Simulation summary

IrCo4Ni2 (R3m), -2% biaxial strain in the (0001) plane by r2SCAN → a 2.500 Å, lattice constant c 43.21 Å, ρ 11.61 g/cm3, mean NN distance 2.464 Å, min. Co–1NN distance 2.449 Å, largest Co–ligand distance in the first coordination shell 2.634 Å
Sc4CuAl3 (P4/mmm, #123) by r2SCAN → C11 127 GPa, C12 50.9 GPa, C13 76.6 GPa, C33 94.3 GPa, C44 83.9 GPa, C66 77.6 GPa
NiSn (P6/mmm, #191) by r2SCAN → reflectance at a wavelength of 450 nm 37 %, reflectance at a wavelength of 550 nm 51 %, reflectance at a wavelength of 633 nm 53 %, reflectance at a wavelength of 650 nm 55 %
K2GaNp3O12 (C2/m, #12) by r2SCAN → formation energy from the elements -2.63 eV/atom
Ba2Pd3PtSb4 (P-4m2) by r2SCAN → DOS at EF 0.51 per eV per atom
Ca2PtZn2 (C2/m, #12) by r2SCAN → modulus of rigidity 18.1 GPa, modulus of elasticity in tension 48.3 GPa, lateral contraction ratio ν 0.33, ρ 5.99 g/cm3, inverse volume compressibility 47.0 GPa, universal anisotropy index A^U 1.4
Ag3Cu3P2S8 (P1, #1) by r2SCAN with spin–orbit coupling → σ/τ (undoped, 900 K) 0.00055 ×10¹⁸ per Ω m s
CuTi8N4 (C2/m, #12) by r2SCAN → C_abs/V of a small sphere in water (400–700 nm) 16 μm²/μm³, C_abs/V of a small sphere in water (700–1350 nm) 5.3 μm²/μm³
Hf2Zn3 (Cmcm) by r2SCAN → interband ε2 at 3 eV 10, interband ε2 at 5 eV 11
MgZnSn2As4 (Pc, #7) by HSE06 (remark: without LO-TO splitting) → highest Γ-point phonon frequency 296 cm^-1
Y3RuSi3 (C2/m, #12), 99Ru Mössbauer spectroscopy by r2SCAN → Ru isomer shift δ (vs. Ru metal) -0.29 mm/s, Ru quadrupole coupling constant -0.30 mm/s, main component Vzz of the EFG tensor at Ru -3.90 ×10²¹ V/m², EFG asymmetry (Ru) 0.90
AlH5C6OCl2 (P-1, #2) by r2SCAN+rVV10 → C44 9.7 GPa, C55 2.7 GPa, C66 5.0 GPa, C14 -1.3 GPa, C15 0.1 GPa, C16 0.1 GPa
VCrFeSi (F-43m, #216) by r2SCAN → DOS at EF 0.51 per eV per atom
FePd2Pt (P4/mmm, #123) by r2SCAN → interband ε2 at 0.5 eV 47, interband ε2 at 0.75 eV 45, interband ε2 at 1 eV 42, interband ε2 at 1.25 eV 43, interband ε2 at 1.5 eV 39, interband ε2 at 2 eV 33
Ba2Ag3InSn4 (P-4m2) by r2SCAN → main component Vzz of the EFG tensor at Ba 3.91 ×10²¹ V/m², EFG asymmetry (Ba) 0.80, absolute value of the nuclear quadrupole coupling constant of barium 22.3 MHz, frequency of the uppermost Ba NQR line 12.3 MHz, main component Vzz of the EFG tensor at In -6.35 ×10²¹ V/m², EFG asymmetry (In) 0.00
Rb2ZnBr4 (I4/mmm, #139) by r2SCAN → lowest optical phonon frequency at Γ (imaginary shown as negative) 32.34 cm^-1
Ti3In5 (Cmmm, #65) by r2SCAN → Debye temperature from elastic wave velocities 320.4 K
CoSn2 (Fm-3m, #225), (001) plane strained biaxially by +1% by optB88-vdW → average DOS within approximately ±0.2 eV of the Fermi level 0.681 states/eV per atom, Fermi velocity averaged over the Fermi surface 4.783 10⁵ m/s, energy relative to the unstrained structure 2.020 meV atom⁻¹, mean biaxial stress (tension positive) 1.446 GPa
Sr2La2CuMnO8 (C2/m, #12) by r2SCAN+U → mean net atomic charge of Sr from Bader analysis 1.60 e, mean net atomic charge of La from Bader analysis 2.10 e, mean net atomic charge of Cu from Bader analysis 1.18 e, mean net atomic charge of Mn from Bader analysis 1.98 e, mean net atomic charge of O from Bader analysis -1.32 e
NdZnPO (R-3m) by r2SCAN → largest ωLO among the polar modes 533 cm^-1
Al4HfTiO10 (Amm2) by r2SCAN → ρ 4.844 g/cm3, mean NN distance 1.863 Å, a 9.951 Å, length of lattice vector b 3.609 Å, lattice constant c 9.437 Å, average distance from Ti to its 6 nearest neighbors 1.979 Å
Sr2LaGa4 (Immm, #71) by r2SCAN → real part of the dielectric constant at a wavelength of 633 nm 2.3, imaginary part of the dielectric constant at a wavelength of 633 nm 16
Ti4TaC4 (C2/m), spin-orbit: if heavy by the Boltzmann equation for a metal (on r2SCAN's electron-phonon coupling, with PBEsol's spin-orbit correction) → r2SCAN electron-phonon resistivity at 300 K, SOC-corrected where applicable 21.39 μΩ cm, r2SCAN electron-phonon resistivity at 300 K in the lowest-resistivity direction, including any SOC correction 17.98 μΩ cm, ρ_max/ρ_min over directions (r2SCAN, SOC-corrected where applicable) 1.81, electronic mean free path ℓ at T = 300 K from r²SCAN, with any spin–orbit coupling correction included 9.9 nm, Drude relaxation time at 300 K (r2SCAN, with any spin-orbit correction) 22.5 fs, r2SCAN resistivity of a square wire of width 8 nm at 300 K, including any spin-orbit correction 36.0 μΩ cm
BiCoO3 (Pnma, #62) by r2SCAN → formation energy from the elements -1.21 eV/atom